Computed values

Crystal, Space group, System, Method, Remark, Result
VTi3C3N, "R3m, No. 160", -, DFT (PBEsol), -, min. optical phonon freq. at Γ (imag. as negative) 164.8 cm⁻¹; phonon resistivity ρph perpendicular to c at T = 300 K 28.36 μΩ·cm; phonon contribution to the c-axis resistivity at 300 K 28.00 μΩ·cm; electron-phonon interaction constant lambda 0.491; electron mean free path λ (300 K) 4.845 nm
K3Ta3O12B2, "P-62m, No. 189", p-type conduction, r2SCAN + spin-orbit coupling, "The holes are so heavy that they may hop rather than move in bands, which the calculation assumes", thermoelectric power (TEP) at 300 K with doping of 1e+18 per cubic centimetre 764 μV K⁻¹; thermoelectric power (TEP) at 300 K with doping of 1e+19 per cubic centimetre 566 μV K⁻¹; thermoelectric power (TEP) at 300 K with doping of 1e+20 per cubic centimetre 367 μV K⁻¹; thermoelectric power (TEP) at 300 K with doping of 1e+21 per cubic centimetre 164 μV K⁻¹
Gd4Ba3O9, "R32, No. 155", -, r2SCAN meta-GGA, -, maximum sphere-projected spin moment 6.83 Bohr magnetons; average spin splitting in the highest 1 eV of occupied states 0.010 eV; splitting between spin-up and spin-down bands averaged over the bottom 1 eV of empty states 0.004 eV; energy of the lowest competing magnetic order relative to the lowest altermagnetic order 0.2 meV per magnetic atom
CuBaRbCl4, "P21/m, No. 11", -, r2SCAN+rVV10, -, electron effective mass along the b axis 0.43 m0; effective mass of electrons at an angle of 8° to the crystallographic c axis 0.44 m0; electron eff. mass (8° off the (100) normal) 0.54 m0
La2Si2O7 (011)/SrTa2O6 (100) junction, -, -, r2SCAN+rVV10 with HSE06 band edges, -, valence-band edge of the film above that of the substrate 0.57 eV; conduction-band edge of the film above that of the substrate 2.72 eV
ZnGe14Si17, "Pm, No. 6", -, r2SCAN meta-GGA, -, Zn-3d N(EF) per eV per Zn atom 0.043; Ge-4s N(EF) per eV per Ge atom 0.010; Ge-4p N(EF) per eV per Ge atom 0.12; Si-3p N(EF) per eV per Si atom 0.11
AuLuCaTe3, "P21/m, No. 11", -, r2SCAN+rVV10, -, calculated minimum direct band gap with spin-orbit coupling 0.31 eV
BiSc(PO4)2, P-3m1, -, r2SCAN meta-GGA, -, energy above the ground-state hull 93 meV atom⁻¹; energy of cohesion 5.52 eV/atom; calculated density 4.72 g/cc; ΔEf with SOC -2.486 eV/atom